First-principles data

crystal & space group & system & functional & lattice thermal conductivity within one 100 nm grain (a) [W/(m K)] & lattice thermal conductivity within one 100 nm grain (b) [W/(m K)] & lattice thermal conductivity within one 100 nm grain (c) [W/(m K)] \\
\hline
monoclinic V$_{2}$CrS$_{6}$ & #13 & at T = 300 K & r2SCAN+rVV10 & 1.9 & 5.2 & 2.1 \\
monoclinic La$_{3}$Si$_{2}$O$_{8}$Cl & #15 & at T = 600 K & r²SCAN & 0.97 & 0.91 & 1.2 \\
monoclinic Al$_{2}$Ca$_{3}$P$_{4}$ & #15 & at T = 600 K & r²SCAN & 1.2 & 1.3 & 1.1 \\
Ca4N2S & Cmcm & at 300 K & r²SCAN & 4.7 & 2.6 & 2.8 \\
monoclinic Al$_{2}$InN$_{3}$ & #9 & at T = 300 K & r²SCAN & 17 & 13 & 20 \\
monoclinic ZnNa$_{2}$GeO$_{4}$ & #7 & at T = 600 K & r²SCAN & 2.7 & 2.0 & 2.9 \\
hexagonal NiCN$_{2}$ & #194 & at T = 300 K & r²SCAN & 12 & 12 & 11 \\
CuZnP2O7 & P-1 & at 600 K & r²SCAN & 2.5 & 2.6 & 1.5 \\
monoclinic BiAgSr$_{2}$O$_{6}$ & #14 & at T = 300 K & r²SCAN & 3.5 & 3.3 & 2.7 \\
Sr2MnMoO6 & P21/c & at 300 K & r2SCAN+U & 1.9 & 1.9 & 2.1 \\
clinopyroxene CoCaGe$_{2}$O$_{6}$ & - & at T = 300 K & r2SCAN+U & 3.5 & 3.0 & 5.1 \\
cuspidine-type Ga$_{2}$Gd$_{4}$O$_{9}$ & - & at T = 600 K & r²SCAN & 1.5 & 1.2 & 1.2 \\
monoclinic BaB$_{2}$S$_{4}$ & #9 & at T = 300 K & r²SCAN & 0.92 & 0.64 & 2.1 \\
double perovskite YbSr$_{2}$SbO$_{6}$ & - & at T = 600 K & r²SCAN & 1.7 & 1.6 & 1.7 \\
tetragonal Ca$_{2}$Sr$_{2}$Sb$_{2}$O & #139 & at T = 300 K & r2SCAN+rVV10 & 4.1 & 4.1 & 1.2 \\
Ba5CrN5 & C2/m & at 600 K & r2SCAN+rVV10 & 1.4 & 1.4 & 0.63 \\